Calculations on VNbCa₂O₆ (P2₁/c, no. 14) with r2SCAN+U yield an elastic constant (C46) of 0.7 GPa.
Calculations on Y₆Si₂C (P2₁/c, no. 14) with r²SCAN yield an elastic constant (C46) of 0.3 GPa.
Calculations on GaIrSc₂ (P4/mmm, no. 123) with r²SCAN (remark: elastically unstable) yield an elastic constant (C11) of 113 GPa, an elastic constant (C12) of 152 GPa, an elastic constant (C13) of 101 GPa, an elastic constant (C33) of 139 GPa, an elastic constant (C44) of 82.5 GPa and an elastic constant (C66) of 76.4 GPa.
Calculations on WTaCa₂N₅ (Cmc2₁, no. 36) with r²SCAN yield an elastic constant (C44) of 63.2 GPa, an elastic constant (C55) of 41.4 GPa and an elastic constant (C66) of 80.8 GPa.
With r²SCAN, we obtain for PtPd₂Rh₂ (Cmcm, no. 63) an elastic constant (C11) of 334 GPa, an elastic constant (C12) of 186 GPa, an elastic constant (C13) of 188 GPa, an elastic constant (C22) of 305 GPa, an elastic constant (C23) of 188 GPa and an elastic constant (C33) of 334 GPa.
With r²SCAN, we obtain for CoPS (Pmn2₁, no. 31) an elastic constant (C44) of 148 GPa, an elastic constant (C55) of 96.2 GPa and an elastic constant (C66) of 149 GPa.
Calculations on CuBr₂ (C2/m, no. 12) with r2SCAN+rVV10 yield an elastic constant (C46) of -1.2 GPa.
With r²SCAN, we obtain for InPdZr₂ (P4/mmm, no. 123) an elastic constant (C11) of 148 GPa, an elastic constant (C12) of 88.9 GPa, an elastic constant (C13) of 102 GPa, an elastic constant (C33) of 171 GPa, an elastic constant (C44) of 65.6 GPa and an elastic constant (C66) of 41.5 GPa.
With r²SCAN, we obtain for IrCa₂Si₂ (C2/m, no. 12) an elastic constant (C11) of 95.6 GPa, an elastic constant (C12) of 48.2 GPa, an elastic constant (C13) of 34.5 GPa, an elastic constant (C22) of 165 GPa, an elastic constant (C23) of 40.9 GPa and an elastic constant (C33) of 179 GPa.
With r²SCAN, we obtain for ZnNi₅ (Cmmm, no. 65) an elastic constant (C44) of 131 GPa, an elastic constant (C55) of 131 GPa and an elastic constant (C66) of 124 GPa.
With r²SCAN, we obtain for Sr3IrSn3 (C2/m) an elastic constant (C44) of 30.4 GPa, an elastic constant (C55) of 27.2 GPa, an elastic constant (C66) of 17.3 GPa, an elastic constant (C15) of -0.1 GPa, an elastic constant (C25) of 5.0 GPa and an elastic constant (C35) of -0.3 GPa.
Calculations on Y3Ni6Si2 (Im-3m) with r²SCAN yield an elastic constant (C11) of 205 GPa, an elastic constant (C12) of 91.0 GPa and an elastic constant (C44) of 86.5 GPa.
With r2SCAN+rVV10 and r2SCAN, we obtain for AlHg₂AgSe₄ (I-42m, no. 121) an elastic constant (C11) of 71.2 GPa, an elastic constant (C12) of 52.5 GPa, an elastic constant (C13) of 51.6 GPa, an elastic constant (C33) of 64.0 GPa, an elastic constant (C44) of 19.9 GPa and an elastic constant (C66) of 21.6 GPa.
Calculations on In₃Ca₄Ge₄ (C2/m, no. 12) with r²SCAN yield an elastic constant (C11) of 76.6 GPa, an elastic constant (C12) of 35.2 GPa, an elastic constant (C13) of 31.1 GPa, an elastic constant (C22) of 88.8 GPa, an elastic constant (C23) of 32.2 GPa and an elastic constant (C33) of 83.1 GPa.
Calculations on Co₂ScGeC (Cmcm, no. 63) with r²SCAN yield an elastic constant (C11) of 255 GPa, an elastic constant (C12) of 149 GPa, an elastic constant (C13) of 119 GPa, an elastic constant (C22) of 284 GPa, an elastic constant (C23) of 106 GPa and an elastic constant (C33) of 340 GPa.
Calculations on RuBaF₆ (P-1, no. 2) with r²SCAN yield an elastic constant (C44) of 29.2 GPa, an elastic constant (C55) of 32.6 GPa, an elastic constant (C66) of 24.7 GPa, an elastic constant (C14) of 7.3 GPa, an elastic constant (C15) of 1.1 GPa and an elastic constant (C16) of -1.3 GPa.